LuNbO₄ in C2/m
functional: r2SCAN shifted to the HSE06 gap
index of refraction at 29° to the a-axis for a wavelength of 589 nm: 1.97
refractive index along the b axis at 589 nm: 2.03
n at 589 nm along the indicatrix axis 46° from the crystallographic c axis: 2.03